Simulation summary

Q: What does r²SCAN+rVV10 give for amorphous Si0.43C0.21N0.27H0.09 (density 2.429 g/cm³) (remark: a learned potential made the glass)?
A: The harmonic heat capacity (100 K) is 0.178 J/(g K), the harmonic heat capacity (150 K) is 0.348 J/(g K), the harmonic heat capacity (200 K) is 0.507 J/(g K), the harmonic heat capacity (250 K) is 0.646 J/(g K), the harmonic heat capacity (300 K) is 0.762 J/(g K) and the harmonic heat capacity (400 K) is 0.930 J/(g K).

Task: estimate the DFT-r2SCAN result for LaCo4Al intermetallic (space group Cmmm, no. 65).
Answer: resistivity times mean free path along worst axis 38.2 ×10⁻¹⁶ Ω m²

Q: What does DFT-HSE06 give for C11H8Cl2CuN2O (space group P-1, no. 2)?
A: The calculated least direct gap is 2.94 eV.

Task: estimate the DFT-r2SCAN result for Mg7CuO8 (space group R-3m).
Answer: volume 9.3 Å³/atom

Task: estimate the r²SCAN+U result for ZnUSbO6 (space group P-31c, no. 163).
Answer: electron mass (in the ab plane) 2.6 m_e and electron mass (along c) 1.8 m_e

Q: What does Stillinger-Weber (force field) give for CdZnHg2STe3 (space group Amm2, no. 38) ((001) plane strained biaxially by -2.4%, remaining dimensions unchanged) (remark: without LO-TO splitting)?
A: The top optical phonon is 356 cm-1.

Q: What does DFT-r2SCAN give for Y4GaAsS2 (space group P2/m, no. 10)?
A: The field gradient Vzz (Ga) is 7.99 ×10²¹ V/m², the field gradient's asymmetry (Ga) is 0.29, the quadrupole coupling size (Ga) is 33.0 MHz, the highest NQR line (Ga) is 16.8 MHz, the field gradient Vzz (As) is 2.39 ×10²¹ V/m² and the field gradient's asymmetry (As) is 0.42.

Q: What does MACE-MPA-0 (machine-learned potential) give for Ba2Mg2P2O (space group I4/mmm, no. 139) (remark: without LO-TO splitting)?
A: The top optical phonon is 274 cm-1.

Q: What does r²SCAN + SOC give for the gold indium selenide AuInSe2 (space group P-1, no. 2)?
A: The r2SCAN gap with the coupling is 1.16 eV.

Task: estimate the DFT-r2SCAN result for arsenopyrite-type RhSb2.
Answer: energy of formation -0.51 eV/atom

Task: estimate the DFT-HSE06 result for the rubidium sodium thallium phosphide Rb2NaTlP2 (space group Ibam, no. 72).
Answer: calculated band gap 1.30 eV

Q: What does r²SCAN+U give for Cu2FeTi3(PO4)6 (space group P1, no. 1)?
A: The states at the Fermi level per eV per atom of its element (Cu 3d) is 3.69, the states at the Fermi level per eV per atom of its element (Fe 3d) is 0.006, the states at the Fermi level per eV per atom of its element (Ti 3d) is 0.032, the states at the Fermi level per eV per atom of its element (P 3p) is 0.011 and the states at the Fermi level per eV per atom of its element (O 2p) is 0.068.

Task: estimate the DFT-PBEsol result for Ta3W intermetallic (space group Immm, no. 71).
Answer: volume 17.1 Å³/atom

Task: estimate the DFT-HSE06 result for Hg(NH2)Cl (space group Pmma, no. 51).
Answer: calculated layer band gap 3.62 eV

Q: What does r²SCAN with HSE06 band edges give for Zr on Er's site in ErCuS2 (space group Pnma) (remark: further charges may be stable; 4f levels left out)?
A: The transition level above valence band (+1/0) is 1.81 eV and the transition level below conduction band (+1/0) is 0.85 eV.

Task: estimate the DFT-r2SCAN result for the gold tin selenide AuSnSe2 (space group R-3m, no. 166).
Answer: electrons per atom (filled shells, Au 5d) 9.6, band centre from the Fermi level (filled shells, Au 5d) -3.76 eV, electrons per atom (filled shells, Sn 5s) 1.7, band centre from the Fermi level (filled shells, Sn 5s) -6.61 eV, electrons per atom (filled shells, Sn 5p) 1.9 and electrons per atom (filled shells, Se 4p) 4.5

Q: What does DFT-PBEsol give for CaLaRhNi intermetallic (space group Amm2, no. 38) (remark: without LO-TO splitting)?
A: The top optical phonon is 203 cm-1.

Q: What does DFT-r2SCAN give for Pd8Au2In intermetallic (space group C2/m, no. 12)?
A: The interband ε2 (3 eV) is 10 and the interband ε2 (5 eV) is 5.3.

Q: What does r²SCAN shifted to the HSE06 gap give for Ca5P3H (space group P63/mcm, no. 193)?
A: The calculated onset above band gap is 0.38 eV, the onset of direct absorption at 10 per μm is 2.72 eV, the direct absorption at 589 nm is 2.9 per μm and the efficiency of an ideal solar cell 0.5 μm thick by direct absorption is 22.7 %.

Q: What does r²SCAN+rVV10 give for the silver aluminum bromide AgAlBr4 (space group P-42c, no. 112)?
A: The mean Bader charge (Ag) is 0.49 e, the mean Bader charge (Al) is 2.36 e and the mean Bader charge (Br) is -0.71 e.

Q: What does r²SCAN+U give for CaVO2 (space group R-3m)?
A: The mean Bader charge (Ca) is 1.48 e, the mean Bader charge (V) is 1.48 e and the mean Bader charge (O) is -1.48 e.

Q: What does r²SCAN+rVV10 give for the strontium yttrium sulfide SrY2S4 (space group Fd-3m, no. 227)?
A: The mean Bader charge (Sr) is 1.56 e, the mean Bader charge (Y) is 2.06 e and the mean Bader charge (S) is -1.42 e.

Q: What does DFT-PBEsol give for LaCu4In intermetallic (space group F-43m, no. 216) (under biaxial strain of -2% in the (001) plane)?
A: The volume is 15.9 Å³/atom.

Q: What does r²SCAN+rVV10 give for the lead magnesium chloride PbMg2Cl6 (space group P-31m, no. 162)?
A: The energy of formation is -1.95 eV/atom.